We ran r2SCAN meta-GGA on Co2Cr (Cmcm) and found that its PDOS(EF) of chromium 3d orbitals per eV per atom of Cr is 0.53 and its PDOS(EF) of cobalt 3d orbitals per eV per atom of Co is 0.64. We ran r2SCAN meta-GGA on Bi4Sc2Ba3 (C2/m) and found that its average electron effective mass is 1.22 m_0. When H_i in marcasite ferrous disulfide (Pnnm) (in the growth that favours it most) is calculated with r2SCAN with HSE06 band edges, the formation energy E_f of the defect with charge +1 for a Fermi level at the top of the valence band is 1.22 eV, the formation energy E_f of the defect with charge 0 for a Fermi level at the top of the valence band is 2.79 eV and the formation energy E_f of the defect with charge -1 for a Fermi level at the top of the valence band is 3.98 eV. When electron transport in TiYO3F (C2/m) is calculated with HSE06+SOC (remark: The electrons are so heavy that they may hop rather than move in bands, which the calculation assumes), the Seebeck coefficient at room temperature and a carrier concentration of 1e+18 cm⁻³ is -743 μV/K, the Seebeck coefficient at room temperature and a carrier concentration of 1e+19 cm⁻³ is -544 μV/K, the Seebeck coefficient at room temperature and a carrier concentration of 1e+20 cm⁻³ is -345 μV/K and the Seebeck coefficient at room temperature and a carrier concentration of 1e+21 cm⁻³ is -141 μV/K. We ran r2SCAN+rVV10 on a film of cubic Cr(100) on cubic LiH(100) and found that its shortest interfacial contact distance is 1.89 Å and its interfacial dipole shift is 2.47 eV. We ran DFT (PBEsol) on MgNi2FeN (P4/mmm) and found that its stiffness matrix element C13 is 122.7 GPa, its stiffness matrix element C33 is 322.5 GPa, its stiffness matrix element C44 is 82.35 GPa, its largest on-site spin moment is 1.099 μB, its Voigt-Reuss-Hill Poisson ratio ν_VRH is 0.300 and its isotropic aggregate VP is 6.778 km/s. We ran r2SCAN meta-GGA on Ga3Cu3Ti2 (Pmmm) and found that its real dielectric function ε1(633 nm) is 3.7 and its dielectric loss factor ε″ at 633 nm wavelength is 13. We ran r2SCAN+U+rVV10 on copper dioxide (CuO2) (Pnnm) and found that its G is 49 GPa and its elastic modulus (E) is 131 GPa. When F_Se in In2Cu2SeS3 (C2) is calculated with HSE06 hybrid DFT, the (0/+1) donor level above the valence band is 1.08 eV and the (0/+1) donor level below the conduction band is 0.01 eV. We ran HSE06 hybrid DFT on a (1 3 0)-oriented V2CaO4 surface (C2221) (terminated by CaO over 2 O, from the bulk band edges) and found that its surface electron affinity (EA) is 1.19 eV. We ran MS-PBEl on Nb3Ta5 (P4/mmm) and found that its N(E) within ~0.2 eV of EF is 1.374 states/eV per atom. When OsK2O2Br4 (I4/mmm) is calculated with r2SCAN+rVV10, the average K Bader charge is 0.86 e, the average Os Bader charge is 1.90 e, the average O Bader charge is -0.81 e and the average Br Bader charge is -0.50 e. We ran r2SCAN with HSE06 band edges on interstitial V in scheelite-type LuVO4 (I41/a) (in the growth that favours it most) and found that its formation energy E_f of the defect with charge +5 for a Fermi level at the top of the valence band is -8.56 eV, its formation energy E_f of the defect with charge +4 for a Fermi level at the top of the valence band is -7.45 eV, its formation energy E_f of the defect with charge +3 for a Fermi level at the top of the valence band is -6.04 eV, its formation energy E_f of the defect with charge +2 for a Fermi level at the top of the valence band is -3.93 eV, its formation energy E_f of the defect with charge +1 for a Fermi level at the top of the valence band is -1.23 eV and its formation energy E_f of the defect with charge 0 for a Fermi level at the top of the valence band is 1.87 eV. We ran r2SCAN+rVV10 on LaSrAsSe (R3m) and found that its G is 35.6 GPa, its elastic modulus (E) is 87.9 GPa, its Poisson's ratio is 0.24, its density is 5.23 g cm⁻³, its modulus of hydrostatic compression is 55.5 GPa and its elastic anisotropy (universal index) is 0.55. When V_Si in Sn8Ba13Si6As22 (I-42m) (site 4d at 0 0.5 0.25) is calculated with r2SCAN+rVV10 with HSE06 band edges (remark: further charges may be stable), the zero-phonon transition energy for electron capture by the q = -1 defect is 0.72 eV. We ran r2SCAN+rVV10 on ScPaBa2As4 (P2/m) and found that its average Ba Bader charge is 1.30 e, its average Pa Bader charge is 1.91 e, its average Sc Bader charge is 1.71 e and its average As Bader charge is -1.55 e. We ran r2SCAN meta-GGA on a (0 1 0)-oriented wurtz-stannite CdAg2SiS4 surface (terminated by Ag2S2 over SiS) and found that its calculated forbidden gap width at the crystal surface is 1.52 eV. When ZrSn2 (Cmcm) (slab: large) is calculated with r2SCAN meta-GGA, the adsorption energy E_ads of H at the r2SCAN level is 0.19 eV, the adsorption energy E_ads of N at the r2SCAN level is -0.09 eV and the difference in adsorption energies (H minus N) at the r²SCAN level is 0.28 eV. When Ni2Y2Ge3 (Cmcm) is calculated with r2SCAN meta-GGA, the enthalpy of formation is -0.76 eV/atom. We ran r2SCAN+rVV10 with HSE06 band edges on Sn_Zn in kesterite SnZnAg2Te4 (remark: further charges may be stable) and found that its number of unpaired electrons (q = +2) is 0.00, its number of unpaired electrons (q = +1) is 1 and its number of unpaired electrons (q = 0) is 0.00. When AuTi2N (Cmcm) is calculated with r2SCAN meta-GGA, the abs. cross section per particle volume (small sphere in water, 400–700 nm) is 16 μm²/μm³ and the abs. cross section per particle volume (small sphere in water, 700–1350 nm) is 4.7 μm²/μm³. When Zr4S3SeTe4 (P3m1) is calculated with rVV10, the N(E) within ~0.4 eV of EF is 0.349 states/eV per atom, the Hill-averaged shear modulus GH is 15.63 GPa, the VRH-averaged elastic modulus E is 40.26 GPa, the stiffness matrix element C11 is 84.57 GPa, the stiffness matrix element C12 is 22.07 GPa and the stiffness matrix element C13 is 14.23 GPa. When ZrSrSO6 (P312) (+2.4% shear strain between [11-20] and [0001]) is calculated with DFT (PBEsol), the strain energy per atom is 0.896 meV/atom and the shear component of the stress tensor is 0.909 GPa. When MgMnVP2O8F2 (P-1) (at 300 K) is calculated with r2SCAN+U, the a-axis κph within one 100 nm crystallite is 3.9 W/m·K, the κL along b in a single 100 nm grain is 6.1 W/m·K and the single-grain lattice thermal conductivity κl (c axis, 100 nm grain) is 4.4 W/m·K. We ran LDA (VWN) on Nb6GaPt (Pm-3) and found that its N(E) within ~0.4 eV of EF is 1.182 states/eV per atom. We ran HSE06+SOC on electron transport in cubic trimagnesium dinitride and found that its Seebeck coefficient at 600 K and a carrier concentration of 1e+18 cm⁻³ is -389 μV/K, its Seebeck coefficient at 600 K and a carrier concentration of 1e+19 cm⁻³ is -200 μV/K and its Seebeck coefficient at 600 K and a carrier concentration of 1e+20 cm⁻³ is -64 μV/K. When ZnPb4S2Se3 (R-3m) is calculated with HSE06 hybrid DFT, the density is 7.639 g cm⁻³, the average nearest-neighbor distance ⟨dNN⟩ is 2.917 Å, the length of lattice vector a is 4.178 Å, the lattice parameter c is 51.56 Å and the Zn-site bond length averaged over the 6 nearest neighbours is 2.772 Å. When Y_i^× in Al2GaY8 (P-1) (33-atom cell) is calculated with DFT (PBEsol), the N(E) within ~0.4 eV of EF is 1.028 states/eV per atom. When Cd5HgS4Te2 (P3m1) is calculated with HSE06 hybrid DFT, the calculated minimum direct band gap is 0.494 eV and the harmonic mean of the directional hole effective masses is 0.245 m_0. When WHg2O5 (P1) is calculated with r2SCAN meta-GGA, the net magnetic moment μ is 0.00 μ_B/atom. We ran EAM (force field) on Cu2Pt5Zr (I4/mmm) and found that its cell volume per atom is 14.9 Å³/atom. We ran BLYP on NiPtFeMn (Pmmm) (at 4.5 GPa) and found that its calculated Eg is 0.00 eV.